DFT results

## NaZrO(PO4) (C2/c, no. 15)
r²SCAN+rVV10 results
cell volume V: 403.5 Å³
number of atoms in the cell: 32